First-principles data

| Formula | Symmetry | Theory | Magnetic anisotropy energy [meV per magnetic atom] | Magnetic anisotropy field [T] | Magnetic hardness parameter | Bound on the energy product [kJ/m³] | Spin magnetisation [T] |
|---|---|---|---|---|---|---|---|
| tetragonal MnPt9Sn2 | #123 | r2SCAN + SOC | 1.4 | 9.5 | 3.91 | 19 | 0.31 |